First-principles data

PBEsol+DMFT run on Fe6Sc2N (P4/mmm), lattice parameters set to Fe6Ga2N values finished: electronic heat capacity coefficient = 109.44 mJ/(mol K²)
PBEsol+DMFT run on Mo6SiAs (Pm-3) finished: electronic heat capacity coefficient = 10.296 mJ/(mol K²)
PBEsol+DMFT run on Y2FeAg (P4/mmm) finished: electronic heat capacity coefficient = 10.256 mJ/(mol K²)
PBEsol+DMFT run on NiPtPd4Au2 (I4/mmm) finished: electronic heat capacity coefficient = 21.336 mJ/(mol K²)
PBEsol+DMFT run on WMo3P6Sb2 (Cm) finished: electronic heat capacity coefficient = 5.08 mJ/(mol K²)
PBEsol+DMFT run on dinickel nitride (Ni2N) (Pbcn) finished: electronic heat capacity coefficient = 8.832 mJ/(mol K²)
PBEsol+DMFT run on Tl2CuCl2Br2 (I4/mmm) finished: electronic heat capacity coefficient = 16.065 mJ/(mol K²)
PBEsol+DMFT run on V3Rh5 (Amm2) finished: electronic heat capacity coefficient = 26.704 mJ/(mol K²)
PBEsol+DMFT run on Ru4Cu (I4/m) finished: electronic heat capacity coefficient = 18.130 mJ/(mol K²)
PBEsol+DMFT run on RhCo4 (R-3m) finished: electronic heat capacity coefficient = 68.45 mJ/(mol K²)
PBEsol+DMFT run on Co13Sn3 (Pm-3m) finished: electronic heat capacity coefficient = 345.0 mJ/(mol K²)
PBEsol+DMFT run on ordered NbSe0.5S0.5 (Pmm2), ordered Pmm2 structure with 50% unlike-atom pairs finished: electronic heat capacity coefficient = 3.208 mJ/(mol K²)
PBEsol+DMFT run on VReAs (P4/nmm) finished: electronic heat capacity coefficient = 5.514 mJ/(mol K²)
PBEsol+DMFT run on LaRh2B2N (I4/mmm) finished: electronic heat capacity coefficient = 2.388 mJ/(mol K²)
PBEsol+DMFT run on Mg2Nb3O8 (C2/m) finished: electronic heat capacity coefficient = 15.86 mJ/(mol K²)
PBEsol+DMFT run on cobalt monoboride (CoB) (Pnma) finished: electronic heat capacity coefficient = 0.612 mJ/(mol K²); vs experiment: Sommerfeld coefficient = 0.66 mJ/(mol K²)
PBEsol+DMFT run on ScTiMn4 (F-43m), ε_biax = -2% in the (111) plane finished: electronic heat capacity coefficient = 36.924 mJ/(mol K²)
PBEsol+DMFT run on RuPd2Al3 (P4/mmm) finished: electronic heat capacity coefficient = 4.254 mJ/(mol K²)
PBEsol+DMFT run on NbAu4 (I4/m), (110) surface, 13.5 Å film finished: electronic heat capacity coefficient = 8.570 mJ/(mol K²)
PBEsol+DMFT run on AlCo6P4 (P-6m2) finished: electronic heat capacity coefficient = 24.35 mJ/(mol K²)
PBEsol+DMFT run on VRh4Pt4 (110) (I4/mmm), 5.8 Å slab finished: electronic heat capacity coefficient = 31.725 mJ/(mol K²)
PBEsol+DMFT run on GdNi2P2 (I4/mmm) finished: electronic heat capacity coefficient = 4.375 mJ/(mol K²)
PBEsol+DMFT run on Y3RhZn2 (P4/mmm) finished: electronic heat capacity coefficient = 9.354 mJ/(mol K²)
PBEsol+DMFT run on Mn5C2 (C2/c) finished: electronic heat capacity coefficient = 28.427 mJ/(mol K²)
PBEsol+DMFT run on Co5Cu3 (R-3m), +2.25% (0001) biaxial strain, out-of-plane dimension fixed finished: electronic heat capacity coefficient = 205.44 mJ/(mol K²)
PBEsol+DMFT run on MnAlSi (001) (P4/nmm), 17.1 Å slab finished: electronic heat capacity coefficient = 31.86 mJ/(mol K²)
PBEsol+DMFT run on Y2PdAg (Fm-3m) finished: electronic heat capacity coefficient = 7.684 mJ/(mol K²)
PBEsol+DMFT run on PtCuAl, (110) thin film, thickness ≈ 8 Å, Co substituted for the outermost Cu finished: electronic heat capacity coefficient = 10.476 mJ/(mol K²)
PBEsol+DMFT run on Ti6MnP2 (P-62m), (10-10) surface, 11.7 Å film finished: electronic heat capacity coefficient = 41.679 mJ/(mol K²)
PBEsol+DMFT run on Mn5B2Ga (I4/mcm) finished: electronic heat capacity coefficient = 158.32 mJ/(mol K²)
PBEsol+DMFT run on CuPSe (Pmn21) finished: electronic heat capacity coefficient = 2.475 mJ/(mol K²)
PBEsol+DMFT run on TiNb3 (P4/nmm) finished: electronic heat capacity coefficient = 18.948 mJ/(mol K²); vs experiment: Ti0.25Nb0.75 (alloy, Im-3m): Sommerfeld coefficient = 10.22 mJ/(mol K²) (normal state, low-temperature specific heat)